Mo3Cr (Cmmm) | r²SCAN | width of hyperbolic range: 0.00 eV | mean interband ε2 from 800 to 2500 nm: 58
Y$_{2}$TiIr$_{3}$Si$_{4}$ (P$\bar{4}$m2) | r²SCAN | width of hyperbolic range: 0.00 eV | mean interband ε2 from 800 to 2500 nm: 31
ZrCoRuSi$_{2}$ (I$\bar{4}$m2) | r²SCAN | width of hyperbolic range: 0.00 eV | mean interband ε2 from 800 to 2500 nm: 27
Ca$_{2}$Pt$_{4}$Ge$_{3}$ (Cmce) | r²SCAN | width of hyperbolic range: 0.00 eV | mean interband ε2 from 800 to 2500 nm: 40